DFT results

formula & symmetry & system & method & result & lab value \\
\hline
SrSnO$_{3}$ (010)/Ge (100) interface & - & - & r²SCAN+rVV10 & work of separation (WoS) 1.48 J/m2; shortest nearest-neighbor distance across the interface 1.84 Å; dipole-induced potential shift at the interface -0.537 eV & - \\
TiPd$_{5}$ & Cmmm, no. 65 & - & DFT (r2SCAN) & L* value 85; colour parameter a* 0.00; CIELAB yellow-blue coordinate b* 1; C* value in CIELAB color space 1 & - \\
InGaZnO$_{4}$ & P2/m, no. 10 & zinc-site vacancy, ordered arrangement of the alloy atoms & hybrid DFT (HSE06) & metastable trap level E$_{t}$ − E$_{v}$ (0/-) 1.22 eV; metastable trap depth E$_{c}$ − E$_{t}$ (0/-) 1.76 eV; metastable trap level E$_{t}$ − E$_{v}$ (-/2-) 1.11 eV; metastable trap depth E$_{c}$ − E$_{t}$ (-/2-) 1.88 eV & - \\
Cd$_{2}$SSe & I4$_{1}$/amd, no. 141 & +1.5% biaxial strain in (001), no Poisson relaxation & DFT-PBEsol & calculated E$_{g}$ 0.0 eV & - \\
C$_{15}$H$_{12}$Br$_{2}$N$_{2}$O$_{3}$ & Cc, no. 9 & bromine-site vacancy & hybrid DFT (HSE06) & trap level E$_{t}$ − E$_{v}$ (0/-) 2.80 eV; trap depth E$_{c}$ − E$_{t}$ (0/-) 0.39 eV & - \\
Y$_{2}$GaSe & R$\bar{3}$m, no. 166 & - & DFT (r2SCAN) & absorption cross section per unit volume of a small sphere in water from 400 to 700 nm 25 μm²/μm³; absorption cross section per unit volume of a small sphere in water from 700 to 1350 nm 6.9 μm²/μm³ & - \\
Cu$_{2}$GeSe$_{2}$S & Cmc2$_{1}$, no. 36 & - & DFT (r2SCAN) & formation enthalpy -0.3 eV/atom & - \\
Ta$_{5}$W$_{4}$Cr & P4/mmm, no. 123 & - & DFT (r2SCAN) & density of states at the Fermi level with spin-orbit coupling 0.77 per eV per atom; atomisation energy per atom including spin-orbit effects 7.19 eV/atom & - \\
W$_{3}$Mo$_{3}$Al$_{2}$ & R32, no. 155 & - & DFT (r2SCAN) & unit-cell edge length a 7.012 Å; lattice parameter c 8.587 Å; calculated density 12.17 g cm⁻³; nearest-neighbor distance averaged over all atoms 2.551 Å & - \\
HfZrO$_{4}$ & P2$_{1}$, no. 4 & - & GW (G0W0 from r²SCAN) & calculated E$_{g}$ 6.1 eV & - \\
SnI2 & Fd-3m & no spin & r²SCAN+rVV10 & calculated density 5.01 g cm⁻³; atomization energy per atom 2.64 eV/atom & SnI2 (C2/m): cohesive energy 2.27 eV per atom (heats of formation); SnI2 (monoclinic, C2/m): density 5285 kg/m³ (298 K) \\
BaSrAu$_{4}$O$_{4}$ & I$\bar{4}$m2, no. 119 & - & DFT (LDA) & hole effective mass m$_{h}$* harmonically averaged over directions 0.279 m_e & - \\
HfPtNiIn & F$\bar{4}$3m, no. 216 & - & DFT-PBEsol & volume 16 Å^3/atom & - \\
Sc2C & P-3m1 & -1% biaxial strain in the (0001) plane & DFT-PBEsol & lowest q = 0 optical phonon frequency ν$_{opt}$ (minus sign if imaginary) 213.9 cm-1 & - \\
SrAl$_{2}$H$_{8}$ & C2/m, no. 12 & - & hybrid DFT (HSE06) & calculated E$_{g}$ (direct) 5.18 eV; calculated E$_{g}$ (with SOC) 4.63 eV & - \\
K$_{2}$BrCl$_{8}$ & P$\bar{1}$, no. 2 & - & hybrid DFT (HSE06) & calculated E$_{g}$ 0.9 eV & - \\
MgHfFe$_{2}$Si$_{2}$H$_{2}$ & P4mm, no. 99 & double counting: fixed, bands: r2scan, kelvin: 600 & r²SCAN+DMFT at 600 K with a fixed double counting & magnetic-ion contribution to the states at the poorer edge of the DMFT gap (0 if there is no gap or a wide band sets it) 0.00 % & - \\
defect chalcopyrite ZnIn$_{2}$Te$_{4}$ & - & - & DFT (r2SCAN) & electronic contribution to the dielectric constant from r2SCAN 8.73 & - \\
chalcopyrite AgGaS$_{2}$ & I$\bar{4}$2d, no. 122 & molybdenum dopant on a gallium site, 1 of 10 replaced & DFT (LDA) & total magnetization of the cell 1 μB; maximum local spin moment 0.696 μB & - \\
HgMoO$_{4}$ & C2/c, no. 15 & +2.4% biaxial strain in (100), no Poisson relaxation & DFT (r2SCAN) & lowest q = 0 optical phonon frequency ν$_{opt}$ (minus sign if imaginary) 58.66 cm-1; ε$_{∞}$ (isotropic average) 4.791; isotropically averaged refractive index n(λ → ∞) 2.189 & - \\
ZrSnO$_{3}$ & R$\bar{3}$, no. 148 & - & hybrid DFT (HSE06) & calculated E$_{g}$ (direct) 4.06 eV; calculated E$_{g}$ (with SOC) 3.15 eV & - \\
CoCu & Pm$\bar{3}$m, no. 221 & - & DFT (LDA) & density of states within about 0.2 eV of the Fermi energy 0.881 states/eV per atom; avg. Fermi velocity v$_{F}$ 3.208 10⁵ m/s; spin polarisation in the vicinity of the Fermi level -72.32 %; maximum local spin moment 1.373 μB & - \\
AlVO$_{4}$ & P2/c, no. 13 & neutral oxygen-site vacancy (next to 1 Al and 2 V), supercell size: 24 atoms, reference: pure elements & DFT-PBEsol & formation enthalpy 4.0 eV & - \\
VFeCo$_{4}$Ga$_{2}$ & R$\bar{3}$m, no. 166 & - & DFT (r2SCAN) & bulk modulus B$_{0}$ 196 GPa & - \\